First-principles data

r2SCAN+rVV10 run on Ge2Si3Se5 (space group C2/m) finished: cell volume V (40 atoms) = 1068 Å³
MEAM (force field) run on face-centered cubic Co finished: cell volume V = 44.23 Å³, number of atoms in the cell = 4